hexagonal Bi3AgZr5 (No. 193) | r²SCAN | total spin moment per formula unit 0.00 μB
La2PtO4 (Cmce) | r²SCAN | total spin moment per formula unit 0.00 μB